Calculations on zinc-blende manganese selenide with r²SCAN+rVV10 yield a cell volume of 196.2 Å³, a number of atoms in the cell of 8 and a volume per atom of 24.53 Å³.

With PBEsol, we obtain for Ca5Al4Sn in P4/mmm a conventional cell volume of 251.8 Å³, a number of formula units Z of 1 and a volume per atom of 25.18 Å³.